DFT results

We ran r2SCAN with HSE06 band edges on a Co atom occupying a Mg lattice site in dolomite calcium magnesium carbonate (R3̄, #148) and found that its transition level below conduction band (+2/+1) is 6.91 eV, its transition level above valence band (+1/0) is 1.92 eV, its transition level below conduction band (+1/0) is 5.29 eV, its transition level above valence band (0/-1) is 5.34 eV and its transition level below conduction band (0/-1) is 1.87 eV. When interstitial V in VO(PO4) (P4/n) is calculated with r2SCAN+rVV10 with HSE06 band edges (remark: further charges may be stable), the transition level below conduction band (+5/+4) is 2.69 eV, the transition level above valence band (+4/+3) is 1.40 eV, the transition level below conduction band (+4/+3) is 1.70 eV, the transition level above valence band (+3/+2) is 1.50 eV and the transition level below conduction band (+3/+2) is 1.60 eV. When a Se self-interstitial in copper vanadium selenide (P4̄3m, #215) is calculated with HSE06, the transition level below conduction band (0/-1) is 1.02 eV.